DFT results

compound	symmetry	system	method	remark	result
(210) Cs2AuH2 surface	I4/mmm, No. 139	-	r²SCAN+rVV10	-	workfunction 2.2 eV
LiCr2Se4	P2/m, No. 10	-	r2SCAN	-	magnetic moment 0.7 μ_B/atom
Sc2GeTe	P-3m1	-	LDA	doubtful: it includes the strain energy of another functional's geometry	formation energy from the elements -1.0 eV/atom
Zr6RhPt	R-3, No. 148	-	r2SCAN	-	principal EFG component V_zz at the Zr site 15.1 ×10²¹ V/m²; EFG asymmetry (Zr) 0.11; absolute value of the nuclear quadrupole coupling constant of zirconium 64.3 MHz; highest zero-field quadrupole resonance frequency of the Zr nuclei 19.3 MHz; principal EFG component V_zz at the Rh site -2.00 ×10²¹ V/m²; EFG asymmetry (Rh) 0.00
Mg2TiO4	P4122	interstitial H	r²SCAN with HSE06 band edges	-	zero-phonon transition energy for hole capture by the q = 0 defect 3.97 eV; lattice relaxation energy for hole capture by the 0 charge state 1.07 eV; mean energy of the phonons coupled to hole capture by a centre of charge 0 75 meV; lower bound on the Huang–Rhys factor S for hole capture in charge state 0 14.2; classical nonradiative hole-trapping barrier (defect charge 0 before capture) 1.96 eV; vertical emission energy for radiative hole capture by the 0 state 2.90 eV
Hf2SeS3	P-3m1, No. 164	T = 600 K	r²SCAN+rVV10	-	lattice thermal conductivity κ_L of an individual 100 nm crystallite along the a axis 3.7 W m-1 K-1; κ_L ∥ b (within one 100 nm grain) 3.7 W m-1 K-1; c-axis κ_ph within one 100 nm crystallite 0.77 W m-1 K-1
Ni3Pt2	Fdd2, No. 43	-	r2SCAN	-	NN Ni–Ni separation 2.48 angstrom; closest Ni–Pt contact distance 2.53 angstrom
YAlF6	Fm-3m, No. 225	F(i) center, at the chemical potential limit most favorable to the defect	r²SCAN with HSE06 band edges	-	charge-state 0 formation energy (E_F at the VB maximum) 1.79 eV; charge-state -1 formation energy (E_F at the VB maximum) 4.77 eV
Ni8IrS8	Fm-3m, No. 225	-	r²SCAN + SOC	-	m_L(Ni) with spins along the a direction 0.015 μ_B; m_L(Ir) with spins along the a direction -0.036 μ_B
BaSrPtO3	C2/m, No. 12	-	HSE06	-	optical dielectric constant 4.87; refractive index (RI) 2.21; double refraction 0.214; R (below E_g) 0.141; electronic polarizability 13.3 Å³ per formula unit
ZrGaAl	Pnma, No. 62	-	r2SCAN	-	elastic modulus c11 235 GPa; elastic modulus c12 76.7 GPa; elastic modulus c13 57.8 GPa; elastic modulus c22 211 GPa; elastic modulus c23 76.5 GPa; elastic modulus c33 208 GPa
Sc2PBi	P6_3/mmc, No. 194	external pressure of 2 GPa	PBEsol	-	electronic density of states near the Fermi level (within about 0.2 eV) 0.650 states/eV per atom
Cd6Te5Se	I222, No. 23	-	HSE06	doubtful: it includes the strain energy of another functional's geometry	formation energy from the elements -0.5 eV/atom
SrCaMgAsP	Cmc2_1, No. 36	-	r²SCAN + SOC	-	σ/τ at zero doping and T = 900 K 0.00068 ×10¹⁸ per Ω m s
CoNi3Si8	Pm-3m, No. 221	T = 300 K	r2SCAN	-	phonon frequency below which 50% of the heat is carried 139 cm-1; phonon frequency below which 90% of the heat is carried 299 cm-1
Ca3Cu2O4F2	I4/mmm, No. 139	-	r2SCAN	-	energy separation to the next valence band of the same spin 0.00 eV